Simulation summary

BaCrF7 (P21/c) was studied in r²SCAN+U, where its magnetization equals 0.18 T and its P(E_F) equals 100 %.

Within PBEsol, Ga₄N₂PAs (P3m1) (ordered, space group P3m1, 10% unlike pairs) is found to have a formation energy from the elements of -0.20 eV/atom.

Within r²SCAN + spin-orbit coupling, holes in Ba₃Si₄P₆ (P2₁/m) (remark: The undoped crystal's own electrons and holes change the coefficient by 10 μV/K or more up to 10¹⁹ per cm³ at 900 K, and the second set's often at heavier doping and lower temperature too. Those values hang on the gap, and on giving electrons and holes the same relaxation time. r2SCAN usually makes a gap too narrow. HSE06 gives these bands a gap of 1.08 eV) is found to have an absolute Seebeck coefficient S(T = 900 K) at doping level N = 1e+19 cm⁻³ of 396 uV/K, an absolute Seebeck coefficient S(T = 900 K) at doping level N = 1e+20 cm⁻³ of 242 uV/K and an absolute Seebeck coefficient S(T = 900 K) at doping level N = 1e+21 cm⁻³ of 101 uV/K.

Within r²SCAN+rVV10, Fm-3m Fe3Si(110) on Pm-3m FeCo(110) is found to have a separation work of 5.49 J m⁻², a minimum interfacial distance of 2.40 angstrom and a V_CPD of -0.218 eV.

Within r²SCAN, with independent particles, Ni₂Ga₂Si (P-3m1) (gap: HSE06, wavelength: 193, period: 100, width: 30, height: 150) is found to have a n_film(193 nm) of 1.64 and a thin-film extinction coefficient (k) at λ = 193 nm of 2.44.

Am2Ta2O7 (Fd-3m) was studied in r²SCAN, where its imaginary part of the dielectric constant due to interband transitions at 3 eV equals 2.4 and its imaginary part of the dielectric constant due to interband transitions at 5 eV equals 1.2.

CsCeS₂F (P2₁/m) was studied in r²SCAN + spin-orbit coupling, where its spin splitting of the valence band equals 0.00 meV, its valence-band spin-splitting constant equals 0.00 eV Å, its SOC-induced conduction-band spin splitting equals 0.00 meV and its spin-splitting parameter α of the conduction band equals 0.00 eV Å.

BiSb (R3m) was studied in r²SCAN+rVV10, where its calculated monolayer band gap equals 1.27 eV and its calculated lowest single-layer direct bandgap equals 1.37 eV.

GaBrI₂ (Cm) was studied in r²SCAN+D3(BJ), where its frequency of the lowest Γ-point optical mode (negative values denote imaginary frequencies) equals 35.32 cm⁻¹.

Within r²SCAN, Sr₂Mg₃In₂ (C2/m) is found to have a 4d-projected local density of states at the Fermi level per eV per strontium atom of 0.68, a 5s-projected local density of states at the Fermi level per eV per indium atom of 0.045 and a 5p-projected local density of states at the Fermi level per eV per indium atom of 0.62.

Within r²SCAN, NaAgF₄ (I4/mcm) (calculated at 300 K) is found to have a frequency at which the normalised accumulated lattice thermal conductivity reaches 50% of 50 cm⁻¹ and a frequency at which the normalised accumulated lattice thermal conductivity reaches 90% of 166 cm⁻¹.

Pd₅AuSn₃ (P6₃/mcm) was studied in r²SCAN, where its V_zz(Sn) equals 11.8 ×10²¹ V/m² and its (V_xx − V_yy)/V_zz at the Sn site equals 0.25.